First-principles data

Task: estimate the r2SCAN result for CePtSi [Pnma].
Answer: net magnetic moment 0.00 μB per formula unit

Q: What does PBEsol give for AcB6 [Pm-3m]?
A: The net magnetic moment is 0.00 μB per formula unit.

Task: estimate the r2SCAN result for KNiTlF6 [Imma].
Answer: net magnetic moment 0.00 μB per formula unit

Task: estimate the r2SCAN result for LaMnN2 [Pmmn].
Answer: net magnetic moment 0.00 μB per formula unit

Q: What does r2SCAN give for SrZnSnSe4 [Ama2]?
A: The net magnetic moment is 0.00 μB per formula unit.

Q: What does r2SCAN give for LaCoAgSi2 [F222] (remark: another spin order may be lower)?
A: The net magnetic moment is 1.63 μB per formula unit.

Task: estimate the PBE result for LaGdSc2O6 [Pmc2_1].
Answer: net magnetic moment 0.00 μB per formula unit

Task: estimate the r2SCAN result for La2Hf5Be12 [R-3m].
Answer: net magnetic moment 0.00 μB per formula unit

Q: What does TASK give for SrMnO3 [P6_3/mmc] (remark: other calculations of this phase find no net moment)?
A: The net magnetic moment is 3.0 μB per formula unit.

Q: What does r²SCAN+rVV10 give for Zn(OH)2·H2O [Pna2_1]?
A: The net magnetic moment is 0.00 μB per formula unit.

Q: What does PBE give for Na3VO4 [P-43n]?
A: The net magnetic moment is 0.00 μB per formula unit.

Task: estimate the SCAN result for CrAu3 [Pm-3m].
Answer: net magnetic moment 4.64 μB per formula unit

Q: What does r²SCAN+U give for MnCrTi2O6 [P1]?
A: The net magnetic moment is 1.0 μB per formula unit.

Task: estimate the r2SCAN result for HfCuSi [Pnma].
Answer: net magnetic moment 0.00 μB per formula unit

Task: estimate the r²SCAN+rVV10 result for TlGeTe3 [R-3].
Answer: net magnetic moment 0.00 μB per formula unit

Q: What does r2SCAN give for Bi2O3 [P64]?
A: The net magnetic moment is 0.00 μB per formula unit.